r2SCAN+rVV10 gives YHgTc2O8 (P-3m1, No. 164) a calculated whole band gap of the insulating spin of 1.73 eV.